{"compound": "Ba3PtBi3", "space_group": "C2/m", "method": "r²SCAN+rVV10", "electronic density of states at the Fermi level N(E_F) [per eV per atom]": 0.38}
{"compound": "Rh4Ti3Sc", "space_group": "No. 123", "method": "r²SCAN", "electronic density of states at the Fermi level N(E_F) [per eV per atom]": 0.99}